Calculated properties

- Ag₃Co₃CrO₈ (space group No. 166): PBE+U volume of the unit cell (hexagonal axes, Z = 3) 508.5 Å³, volume per atom 11.30 Å³
- Ca₄As₂Se (space group No. 187): DFT (PBEsol) volume of the unit cell (7 atoms) 251.7 Å³, volume per atom 35.96 Å³
- NaAgTiF₆ (space group No. 149): DFT (PBEsol) volume of the unit cell 133.4 Å³, number of formula units Z 1
- LaAu₂ZnAl₂ (space group No. 164): SevenNet-0 (machine-learned potential) volume of the unit cell (Z = 1) 121.7 Å³